Simulation summary

1T-SnSe2 [P-3m1] by rev-vdW-DF2 -> conventional cell volume (3 atoms) 78.67 Å³, volume per atom 26.22 Å³
MgIrF6 [R-3, No. 148] by SevenNet-0 (machine-learned potential) -> conventional cell volume (hexagonal axes, 24 atoms) 335.9 Å³
PdAuSn6 [R-3, No. 148] by HSE12 -> conventional cell volume (hexagonal axes) 590.8 Å³, number of atoms in the cell 24, volume per atom 24.62 Å³
In3AlPAs3 [P3m1, No. 156] by PBE+D3 -> conventional cell volume (8 atoms) 214.9 Å³
WMoCSi [Pmm2, No. 25] by DFT (PBEsol) -> conventional cell volume 50.74 Å³, number of atoms in the cell 4, volume per atom 12.69 Å³
GaIn3N4 [R-3m, No. 166] by DFT (PBEsol) -> conventional cell volume (hexagonal axes) 281.2 Å³, number of formula units Z 3, volume per atom 11.72 Å³
Ta4Fe2C [Fd-3m, No. 227] by r2SCAN meta-GGA -> conventional cell volume (112 atoms) 1596 Å³
Zn [R-3m, No. 166] by optB88-vdW -> conventional cell volume (hexagonal axes, 3 atoms) 42.93 Å³
BiAlF6 [R-3] by vdW-DF3-opt2 (remark: doubtful: it relaxed to a cell whose proportions differ from the given one's by over 8%) -> conventional cell volume (hexagonal axes) 328.2 Å³, number of atoms in the cell 24
Nb4NiPt [P2/m, No. 10] by HSE06 hybrid DFT -> conventional cell volume 95.99 Å³, number of formula units Z 1
Hf9Re3MnP [P6_3/mmc, No. 194] by DFT (PBE) -> conventional cell volume (Z = 2) 533.4 Å³, volume per atom 19.05 Å³
TaSi5C3Ge3 [P3m1] by PET-OMAD-S (machine-learned potential) -> conventional cell volume 185.8 Å³, number of atoms in the cell 12
GeSn3O8 [P3] by MACE-MPA-0 (machine-learned potential) -> conventional cell volume 278.6 Å³, number of formula units Z 1
K5Co2F12 [C2/m, No. 12] by r2SCAN+U -> conventional cell volume (Z = 2) 616.7 Å³, volume per atom 16.23 Å³
Al2NP [R3m] by PET-OMAD-S (machine-learned potential) -> conventional cell volume (hexagonal axes) 179.4 Å³, number of formula units Z 3, volume per atom 14.95 Å³
In4TeSe2S [P3m1, No. 156] by PBE+D3(BJ) -> conventional cell volume (8 atoms) 238.8 Å³